DFT results

crystal, space group, case, method, remark, result
Ba3 S5 Ti1, "I4/mcm, No. 140", -, r²SCAN+rVV10, -, vibrational free energy (50 K) 31 meV/atom; vibrational free energy (100 K) 26 meV/atom; vibrational free energy (200 K) 4 meV/atom; vibrational free energy (298 K) -29 meV/atom; vibrational free energy (600 K) -171 meV/atom; vibrational free energy (1000 K) -419 meV/atom
distorted infinite-layer CaFeO2, -, "double counting: following, bands: pbesol, kelvin: 600", "PBEsol+DMFT at 600 K with no U on the anions, paramagnetic", -, paramagnet's gap by DMFT 1.3 eV; paramagnet's largest lasting local moment along one axis by DMFT 3.71 μB; largest instantaneous local moment along one axis by DMFT 3.76 μB
Cu1 Fe2 Pt2, "C2/m, No. 12", -, r2SCAN, -, volume 13.6 Å³/atom
Ba1 Sb3 Zn3, "R-3, No. 148", -, r²SCAN+rVV10, -, colour CIELAB (L*) 66; colour CIELAB (a*) -4; colour CIELAB (b*) -3; colour CIELAB (C*) 5
Fe6 Ge6 Hf1, "P6/mmm, No. 191", -, r2SCAN, -, plasma frequency 1.33 eV; rms Fermi velocity 2.09 ×10⁵ m/s; resistivity times mean free path 69.5 ×10⁻¹⁶ Ω m²; lowest plasma frequency 1.16 eV; highest plasma frequency 1.61 eV; resistivity times mean free path along best axis 48.6 ×10⁻¹⁶ Ω m²
Pd6 Sb3 Sr2, "P-62m, No. 189", -, r2SCAN, -, absorption of a small sphere in water (400 to 700 nm) 20 μm²/μm³; absorption of a small sphere in water (700 to 1350 nm) 5.7 μm²/μm³
Cl4 Nb1 O1 Rb1, "C2, No. 5", -, r²SCAN+rVV10, -, energy above hull 2 meV/atom; cohesive energy 4.36 eV/atom; density 3.25 g/cm³
A15 V3Au, Pm-3n, "Pt substituting for Au, 1 in 8", PBEsol, doubtful: the smearing may have much effect on the result, spin polarisation near the Fermi level 2.09 %; largest spin moment on one atom 0.124 μB
C2 Ca1 O6 Pd1, "R-3, No. 148", -, r2SCAN, -, elastic constant (C15) -5.4 GPa
AcMgOsO6, P312, -, r2SCAN, -, nearest neighbours (Os–O) 1.88 Å; nearest neighbours (Mg–O) 2.05 Å; nearest neighbours (Ac–O) 2.52 Å
Ba1 F8 Mn1 Sn2, "P-1, No. 2", -, r²SCAN+U+rVV10, -, Neel temperature 1.5 K; mean field temperature 2.8 K; Curie Weiss temperature -2.8 K; magnon bandwidth 0.29 meV; fastest magnon speed 0.16 km/s; slowest magnon speed 0.04 km/s
rhodium silicide (100) [P213] on an aluminum antimonide (110) [F-43m] substrate, -, -, r²SCAN+rVV10 with HSE06 band edges, this method failed a lab check: a barrier's change between two metals on one substrate, electron barrier 1.07 eV; hole barrier 0.484 eV
Na1 O3, "Imm2, No. 44", -, r²SCAN+U, -, density 2.28 g/cm³; energy above competing phases -13 meV/atom
Ir1 Mn1 Ru1 Ti1, "P42/mmc, No. 131", -, r2SCAN, -, lattice constant a 4.267 Å; lattice constant c 6.213 Å; density 11.63 g/cm³; mean distance to the nearest neighbour 2.639 Å
ordered W0.5Mo0.5B, "I-4m2, No. 119", -, r2SCAN, -, colour CIELAB (L*) 84; colour CIELAB (a*) -4; colour CIELAB (b*) 7; colour CIELAB (C*) 8
Au1 Mn2 Zn1, "I-4m2, No. 119", -, PBEsol+DMFT, not the ground state, largest lasting moment of a d shell in the paramagnet 3.613 μB; largest instantaneous moment of a d shell 3.727 μB